Crystal  Symmetry  System  Functional  Remark  Result  measured
NaCdAsO4  I-4  lattice fixed to that of NaZnAsO4  DFT-HSE06  -  calculated E_g^dir 4.598 eV; direction-averaged hole mass m_h (harmonic mean) 2.319 m_0  -
Nb3AuC2  P6_3/mmc  -  DFT-r2SCAN  -  elastic stiffness C11 364 GPa; elastic stiffness C12 126 GPa; elastic stiffness C13 181 GPa; elastic stiffness C33 327 GPa; elastic stiffness C44 84.8 GPa  -
Ag2AlBSe4  I-4  -  DFT-r2SCAN  -  elastic stiffness C11 94.1 GPa; elastic stiffness C12 57.2 GPa; elastic stiffness C13 57.9 GPa; elastic stiffness C33 78.5 GPa; elastic stiffness C44 15.8 GPa; elastic stiffness C66 30.4 GPa  -
AlB2-type MnB2  P6/mmm  -  DFT-r2SCAN  -  average Bader charge of Mn 1.02 e; average Bader charge of B -0.51 e  -
HgGa4P4Se  R3m  point defect Ni_Ga, Wyckoff position 3a at (0, 0, 0.59), chemical potentials most favourable to the defect  r2SCAN with HSE06 band edges  -  formation energy (E_F = E_g/2) 1.22 eV  -
Na3Sc(BO3)2  P2_1/c  -  DFT-r2SCAN  -  electric field gradient V_zz at Sc 1.26 ×10²¹ V/m²; Sc-site field-gradient asymmetry parameter 0.33; Sc NQCC (absolute value) 6.70 MHz; max. NQR freq. (Sc) 1.42 MHz; electric field gradient V_zz at B 2.68 ×10²¹ V/m²; B-site field-gradient asymmetry parameter 0.04  -
La4Ni3Ga  Pmm2  -  DFT-r2SCAN  -  bandwidth of hyperbolic dispersion 0.00 eV; mean interband ε″ (800–2500 nm) 42  -
amorphous Se0.69Sb0.31  -  -  r2SCAN+rVV10  this method failed its lab check; its conductivities tend to be low  κ_AF at 600 K 0.161 W/m·K  -
CsNa2Bi  Pmmn  3 GPa  DFT-r2SCAN  doubtful: the result may have an error that comes from the set-up or the analysis; without LO-TO splitting  highest optical phonon frequency at Γ 175 cm^-1  -
TiWO4  Cmmm  -  r2SCAN+U  -  separation of the two highest valence bands in the VBM spin channel 0.00 eV  -
potassium thiogallate  C2  -  HSE06+BSE  -  lowest direct exciton binding energy 1.226 eV; 589 nm refractive index with excitonic contributions included 2.079  -
germanium monosulfide  P4/nmm  -  r2SCAN+rVV10  -  density ρ 4.21 g/cc  GeS (amorphous): density = 3.31 g/cm³
HgSnS  Cmcm  -  r2SCAN+rVV10  -  modulus of rigidity (G) 10.6 GPa; Young modulus 28.0 GPa; Poisson ratio 0.33; density ρ 7.42 g/cc; incompressibility K 24.5 GPa; universal anisotropy 3.4  -
InAlCr2O6  R3  -  r2SCAN+U  -  opposite-spin valence band edge below the VBM 1.22 eV; energy of the other spin channel's band edge above the conduction band minimum 0.72 eV  -
Nb3Se4  P6_3/m  neutral point defect Va_Nb, Nb-rich regime  DFT-r2SCAN  -  formation energy before relaxation 2.26 eV; total moment difference (final − initial) 0.0 μ_B  -
Lu4N3  I4/mmm  lattice fixed to that of Y4N3  DFT-PBEsol  -  phonon-limited basal-plane resistivity at 300 K 40.09 μΩ-cm; 300 K lattice-scattering resistivity along c 47.96 μΩ-cm; electron-phonon coupling strength λ 0.361; conduction-electron mean free path at 300 K 5.747 nm  -